DFT results

| formula | symmetry | method | remark | result |
|---|---|---|---|---|
| diamond-cubic Ge | Fd-3m | Tersoff (force field) | - | unit cell volume (8 atoms) 181.0 Å³ |
| Ba₂BiCrO₆ | Fm3̄m | r2SCAN+rVV10 | - | conventional cell volume (Z = 4) 549.2 Å³ |
| Mg₂CoSn₂ | C2/c | r²SCAN | - | conventional cell volume (20 atoms) 435.4 Å³; volume per atom 21.77 Å³ |
| Ti2C | P-3m1 | GAM | - | cell volume (3 atoms) 39.27 Å³; volume per atom 13.09 Å³ |
| SrCoO₂ | Pnma | r2SCAN+U | - | volume of the unit cell (16 atoms) 219.8 Å³; volume per atom 13.74 Å³ |
| MnFe₃ | P4/mmm | GGA-PBEsol | - | unit cell volume (4 atoms) 43.03 Å³ |
| FeB-type manganese monoboride | Pnma | PET-OMat-S (machine-learned potential) | - | volume of the unit cell (8 atoms) 67.02 Å³ |
| Mg₁₅In₄Ga | P4/mmm | r²SCAN | - | volume of the conventional unit cell 436.4 Å³; number of atoms in the cell 20; volume per atom 21.82 Å³ |
| Cu4BrCl3 | P-43m | GGA-PBEsol | - | cell volume V 154.7 Å³; number of formula units Z 1 |
| 1T-lithium titanium disulfide | - | r²SCAN | - | conventional cell volume (4 atoms) 64.56 Å³; volume per atom 16.14 Å³ |
| ScRu₃Ge | P2/m | r²SCAN | - | cell volume 303.8 Å³; number of formula units Z 4 |
| ScZrW₄ | F4̄3m | GGA-PBEsol | - | conventional cell volume 432.8 Å³; number of formula units Z 4; volume per atom 18.03 Å³ |
| CoRh₃O₆ | C2 | r2SCAN+U | - | volume of the unit cell 417.2 Å³; number of atoms in the cell 40 |
| Sc₂Mg | Cmcm | r2SCAN+SOC | - | volume of the unit cell 286.3 Å³; number of formula units Z 4 |
| Li₂CdTiO₄ | I4̄2m | HSEsol | - | cell volume V 185.6 Å³; number of formula units Z 2; volume per atom 11.60 Å³ |
| NbPt₂ | Immm | HISS | - | volume of the unit cell (6 atoms) 93.08 Å³ |
| Hf₄AlP | P4/mcc | r²SCAN | - | cell volume 226.1 Å³; number of atoms in the cell 12 |
| GaAl₃P₂As₂ | Cmm2 | PET-OMAD-S (machine-learned potential) | - | cell volume 345.2 Å³; number of formula units Z 2 |
| ErFe₂B₂ | I4/mmm | r²SCAN | - | cell volume V (Z = 2) 113.4 Å³ |
| Ir₂Cu | I4/mmm | PET-OMAD-S (machine-learned potential) | - | unit cell volume (6 atoms) 80.14 Å³ |
| GaInAs₂ | Pmc2₁ | PET-OMat-S (machine-learned potential) | - | volume of the conventional unit cell 213.1 Å³; number of formula units Z 2; volume per atom 26.63 Å³ |
| HgMg4STe4 | R3m | HSEsol | - | cell volume (hexagonal axes) 928.3 Å³; number of atoms in the cell 30 |
| germanium(II) iodide | P6₃/m | r2SCAN+rVV10 | - | cell volume V (Z = 6) 985.1 Å³ |
| RbMg₂AsS | I4̄m2 | PET-MAD-S 1.6 (machine-learned potential) | - | unit cell volume 304.2 Å³; number of atoms in the cell 10; volume per atom 30.42 Å³ |
| Ir2NiAg2 | R-3m | r²SCAN | - | cell volume (hexagonal axes, Z = 3) 219.5 Å³ |
| MnAl3PS4 | P3m1 | r2SCAN+rVV10 | - | unit cell volume 177.8 Å³; number of atoms in the cell 9 |
| X2-thulium monosilicate | - | r²SCAN | - | volume of the conventional unit cell 817.3 Å³; number of atoms in the cell 64 |
| B2 TiRu | - | HSE | - | unit cell volume 28.49 Å³; number of formula units Z 1 |
| Pd₈Au₂AlIn | P1̄ | SG4 | - | unit cell volume 182.3 Å³; number of formula units Z 1 |
| GaAl2As2Bi | P3m1 | PET-OMAD-S (machine-learned potential) | - | unit cell volume (Z = 1) 153.6 Å³ |
| rhombohedral graphite (carbon) | - | BEEF-vdW | doubtful: it relaxed to a cell whose proportions differ from the given one's by over 8% | cell volume V (hexagonal axes) 57.82 Å³; number of atoms in the cell 6; volume per atom 9.636 Å³ |
| zinc hexafluorostannate | R3̄ | BLYP | - | unit cell volume (hexagonal axes) 343.1 Å³; number of formula units Z 3 |